DFT results

According to PBEsol, beryllium telluride (BeTe) [F-43m] has a unit cell volume of 176.0 Å³ and a number of formula units Z of 4.